When Lu3 Ni2 Y3 (Amm2, #38) is calculated with DFT (r2SCAN) (remark: the magnetic order is undecided), the net moment is 2.13 μB/formula unit.
We ran DFT-PBEsol on Hf1 N4 Zr3 (R-3m, #166) and found that its magnetic moment is 0.00 μB per formula unit.
We ran DFT (r2SCAN) on C1 N4 Ta3 Ti2 (P-6m2, #187) (remark: another spin order may be lower) and found that its magnetic moment is 1.32 μB/formula unit.
When SrPd4O8 (R-3m) is calculated with DFT (r2SCAN), the total magnetic moment is 0.00 μB per formula unit.
When ErSF (P4/nmm) is calculated with PBEsol+U (remark: not the ground state), the magnetic moment is 3.0 μB per formula unit.
We ran DFT (r2SCAN) on Ce1 Co1 Ge1 (P4/nmm, #129) and found that its net moment per formula unit is 1.35 μB.
We ran DFT (r2SCAN) on MAX-phase Ti2AlN and found that its net moment per formula unit is 0.00 μB.
When CsICl (I4/mmm) is calculated with DFT (r2SCAN), the total magnetic moment is 0.00 μB per formula unit.